DFT results

| compound | space group | functional | result |
|---|---|---|---|
| Ti2CuAl4 | R-3m | r2SCAN | conventional cell volume (hexagonal axes, Z = 3) 323.6 Å³ |
| LiPdPt6 | Fm-3m, no. 225 | r2SCAN | conventional cell volume (32 atoms) 471.4 Å³; volume per atom 14.73 Å³ |
| Ca3In2As4 | Pnnm, no. 58 | PBEsol | conventional cell volume (Z = 2) 451.5 Å³; volume per atom 25.08 Å³ |
| K2Hg3F8 | C2/m | r2SCAN | conventional cell volume 501.8 Å³; number of formula units Z 2 |
| Fe4Co3Ni | I4/mmm, no. 139 | N12 | conventional cell volume 175.4 Å³; number of formula units Z 2 |
| NbVRu3Si2 | R3m, no. 160 | PET-OMAD-S (machine-learned potential) | conventional cell volume (hexagonal axes) 300.4 Å³; number of formula units Z 3; volume per atom 14.31 Å³ |
| KLa2Te2 | P4/nmm, no. 129 | r2SCAN | conventional cell volume 428.4 Å³; number of atoms in the cell 10 |
| Mg2TiSiO6 | Cm, no. 8 | MACE-MPA-0+D3(BJ) (machine-learned potential) | conventional cell volume (Z = 2) 197.9 Å³ |
| PbGaF7 | Imma, no. 74 | r2SCAN | conventional cell volume 569.2 Å³; number of atoms in the cell 36 |
| NaCuI2 | P4/mmm, no. 123 | PET-MAD-S 1.6 (machine-learned potential) | conventional cell volume 110.2 Å³; number of atoms in the cell 4 |
| ordered Sn0.5Si2.5N4 | Pm, no. 6 | PBEsol | conventional cell volume 158.6 Å³; number of atoms in the cell 14; volume per atom 11.33 Å³ |
| AgZn2InSe4 | I-42m | HISS | conventional cell volume 401.9 Å³; number of atoms in the cell 16 |
| Zr3SiO8 | I-42m | r2SCAN | conventional cell volume (Z = 2) 257.8 Å³ |
| B2Se3 (diboron triselenide) | P3121, no. 152 | LDA | conventional cell volume (Z = 3) 299.7 Å³; volume per atom 19.98 Å³ |
| β-carborundum | - | LDA | conventional cell volume 80.59 Å³; number of formula units Z 4 |
| Fe3NiSi8 | Pmmm | MACE-MPA-0 (machine-learned potential) | conventional cell volume (12 atoms) 159.0 Å³; volume per atom 13.25 Å³ |
| MoBr4 (molybdenum(IV) bromide) | C2/m, no. 12 | rVV10 | conventional cell volume 551.5 Å³; number of formula units Z 4 |
| Ni3Cr2Sb(PO4)6 | R3, no. 146 | r²SCAN+U | conventional cell volume (hexagonal axes, Z = 3) 1269 Å³ |
| V2Se5 | P21/m, no. 11 | r²SCAN+D3(BJ) | conventional cell volume (14 atoms) 320.9 Å³ |
| LiZnN (lithium zinc nitride) | F-43m, no. 216 | PBEsol | conventional cell volume 114.7 Å³; number of formula units Z 4 |
| Si2As3PO14 | P1, no. 1 | MACE-MPA-0 (machine-learned potential) | conventional cell volume (Z = 1) 218.0 Å³; volume per atom 10.90 Å³ |
| TaRh3 | P63/mmc | rVV10 | conventional cell volume (8 atoms) 120.7 Å³; volume per atom 15.09 Å³ |
| La5NiZn2 | Pbam, no. 55 | r2SCAN | conventional cell volume (Z = 2) 463.0 Å³ |
| PbMoS2Se2 | Cm | LDA | conventional cell volume 261.1 Å³; number of formula units Z 2 |
| HgMn6VO12 | P-1, no. 2 | PBE+U | conventional cell volume 216.0 Å³; number of formula units Z 1 |
| Ga4AlAsP4 | Imm2, no. 44 | r2SCAN | conventional cell volume 415.3 Å³; number of formula units Z 2 |
| LuRuZn2 | I4/mmm, no. 139 | r2SCAN | conventional cell volume (Z = 2) 128.0 Å³ |
| Cu3PTe4 | Pmn21, no. 31 | r²SCAN+rVV10 | conventional cell volume 401.9 Å³; number of atoms in the cell 16 |
| CuMnGaSe3 | Cm, no. 8 | r2SCAN | conventional cell volume 274.2 Å³; number of formula units Z 2 |
| MgCdSe2 | P-4m2, no. 115 | SevenNet-0 (machine-learned potential) | conventional cell volume 113.6 Å³; number of formula units Z 1; volume per atom 28.40 Å³ |
| Cu3SeAt | Cm, no. 8 | r²SCAN+rVV10 | conventional cell volume (Z = 2) 209.5 Å³ |
| Sr2PdO3 | Immm, no. 71 | MACE-MPA-0 (machine-learned potential) | conventional cell volume 187.5 Å³; number of atoms in the cell 12 |